1. MnCoRhSb [F-43m]: r2SCAN meta-GGA Bader volume averaged over Mn sites 10.9 Å^3, Bader volume averaged over Co sites 12.5 Å^3, Bader volume averaged over Rh sites 17.4 Å^3, Bader volume averaged over Sb sites 17.9 Å^3
2. KTlPaCl6 [P-31c]: r²SCAN+rVV10 Bader volume averaged over K sites 21.7 Å^3, Bader volume averaged over Tl sites 33.2 Å^3, Bader volume averaged over Pa sites 19.7 Å^3, Bader volume averaged over Cl sites 36.0 Å^3
3. Nb3Ni2 [I4/mmm]: r2SCAN meta-GGA Bader volume averaged over Nb sites 16.0 Å^3, Bader volume averaged over Ni sites 13.8 Å^3
4. Ce2HfVN5 [Cmc21]: r2SCAN meta-GGA Bader volume averaged over Ce sites 16.3 Å^3, Bader volume averaged over Hf sites 10.6 Å^3, Bader volume averaged over V sites 7.9 Å^3, Bader volume averaged over N sites 12.9 Å^3
5. Zn7In6 [R-3m]: r2SCAN meta-GGA Bader volume averaged over Zn sites 16.5 Å^3, Bader volume averaged over In sites 25.5 Å^3
6. Ba2CaCuSb2F14 [C2/c]: r²SCAN+U Bader volume averaged over Ba sites 24.6 Å^3, Bader volume averaged over Ca sites 11.7 Å^3, Bader volume averaged over Cu sites 10.2 Å^3, Bader volume averaged over Sb sites 16.5 Å^3, Bader volume averaged over F sites 14.6 Å^3
7. TlAcI4 [C2/m]: r²SCAN+rVV10 Bader volume averaged over Tl sites 34.2 Å^3, Bader volume averaged over Ac sites 27.2 Å^3, Bader volume averaged over I sites 54.2 Å^3
8. La6Mg5In [Cmmm]: r2SCAN meta-GGA Bader volume averaged over La sites 31.5 Å^3, Bader volume averaged over Mg sites 29.2 Å^3, Bader volume averaged over In sites 41.2 Å^3
9. ScNi4Cd [F-43m]: r2SCAN meta-GGA Bader volume averaged over Sc sites 10.3 Å^3, Bader volume averaged over Ni sites 13.1 Å^3, Bader volume averaged over Cd sites 16.6 Å^3
10. Er2Zn17 [R-3m]: r2SCAN meta-GGA Bader volume averaged over Er sites 16.9 Å^3, Bader volume averaged over Zn sites 15.1 Å^3
11. NbPdPtAl [P4mm]: r2SCAN meta-GGA Bader volume averaged over Nb sites 14.5 Å^3, Bader volume averaged over Pd sites 19.6 Å^3, Bader volume averaged over Pt sites 21.3 Å^3, Bader volume averaged over Al sites 5.1 Å^3
12. La2ScCu3Ge4 [P-4m2]: r2SCAN meta-GGA Bader volume averaged over La sites 22.2 Å^3, Bader volume averaged over Sc sites 11.8 Å^3, Bader volume averaged over Cu sites 16.0 Å^3, Bader volume averaged over Ge sites 22.7 Å^3